DFT results

Within r2SCAN, tetragonal ordered CaAu$_{2}$In$_{0.5}$Ga$_{1.5}$ (space group P$\bar{4}$m2, #115) (remark: metallic, and in good metals electrons carry most of the heat) is found to have a Pugh's ductility index (B/G) of 4.00, a longitudinal sound velocity of 3.40 km s⁻¹, a transverse sound velocity of 1.47 km s⁻¹, an average acoustic velocity of 1.66 km s⁻¹, a Debye characteristic temperature of 179 K and a lower limit of lattice thermal conductivity of 0.46 W/(m·K).
Within r2SCAN, hexagonal NiZr$_{5}$Sb$_{3}$ (space group P6$_{3}$/mcm, #193) (remark: metallic, and in good metals electrons carry most of the heat) is found to have a Pugh's ductility index (B/G) of 1.82, a longitudinal sound velocity of 5.22 km s⁻¹, a transverse sound velocity of 2.94 km s⁻¹, an average acoustic velocity of 3.27 km s⁻¹, a Debye characteristic temperature of 355 K and a lower limit of lattice thermal conductivity of 0.82 W/(m·K).